Crystal & Symmetry & Case & Method & Remark & Energy relative to the R-3m order with 0% unlike pairs [meV/atom] \\
\hline
rhombohedral ordered BiSbSe1.5Te1.5 & R3m, no. 160 & R3m configuration, 20% heteroatomic pairs & HSE06+D3(BJ) & doubtful: it includes the strain energy of another functional's geometry & 3.457 \\